YScN2 (R-3m) / r2SCAN+SOC (remark: The undoped crystal's own electrons and holes change the coefficient by 10 μV/K or more up to 10¹⁹ per cm³ at 600 K and up to 10¹⁹ at 900 K, and the second set's often at heavier doping and lower temperature too. Those values, of which some even have their sign reversed, hang on the gap, and on giving electrons and holes the same relaxation time. r2SCAN usually makes a gap too narrow. HSE06 gives these bands a gap of 0.94 eV) / undoped Seebeck coefficient α at 300 K (scattering rate ∝ DOS): -329 uV/K / undoped Seebeck coefficient α at 600 K (scattering rate ∝ DOS): -254 uV/K / undoped Seebeck coefficient α at 900 K (scattering rate ∝ DOS): -202 uV/K
In2SeS2 (#164) / r2SCAN+SOC (remark: The undoped crystal's own electrons and holes change the coefficient by 10 μV/K or more up to 10¹⁸ per cm³ at 600 K and up to 10²⁰ at 900 K, and the second set's often at heavier doping and lower temperature too. Those values, of which some even have their sign reversed, hang on the gap, and on giving electrons and holes the same relaxation time. r2SCAN usually makes a gap too narrow. HSE06 gives these bands a gap of 1.02 eV) / undoped Seebeck coefficient α at 600 K (scattering rate ∝ DOS): -561 uV/K / undoped Seebeck coefficient α at 900 K (scattering rate ∝ DOS): -381 uV/K